First-principles data

Sr2CaIrSe6 (P21/c) by MACE-MPA-0 (machine-learned potential) -> unit-cell volume (20 atoms) 541.5 Å³
Cs4Ag5O10 (No. 10) by r2SCAN -> cell volume V 395.6 Å³, number of formula units Z 1